Calculated properties

AgSbTe2 [R-3m], (11-20) surface, 4.3 Å film by DFT-PBEsol => surface energy σ 0.3 J m⁻²
cubic ordered NiGa₀.₅Al₀.₅(110) surface [Fm-3m, cubic], film thickness 6.1 Å by DFT-PBEsol => surface energy σ 1.6 J m⁻²
ThO [Fm-3m], (311) surface by r2SCAN+rVV10 => surface energy σ 1.6 J m⁻²
orthorhombic PtTiSi(010) surface [Pnma, orthorhombic], film thickness 7.6 Å by r2SCAN+SOC (remark: doubtful: it includes the strain energy of another functional's geometry) => surface energy σ 2.4 J m⁻²
zinc-blende ZnTe(110) surface, film thickness 17.5 Å by DFT (r2SCAN) => surface energy σ 0.3 J m⁻² [lab value: surface energy 0.56 J/m² ((110) face, fracture energy, fracture experiments)]
orthorhombic SnLa(131) surface [Cmcm, orthorhombic] by DFT-PBE => surface energy σ 0.8 J m⁻²
CsCaAs [P63/mmc], (0001) surface by r2SCAN+rVV10 => surface energy σ 0.3 J m⁻²
In3P2As [P3m1], (11-20) surface, 8.3 Å film by PET-OMat-S (machine-learned potential) => surface energy σ 0.5 J m⁻²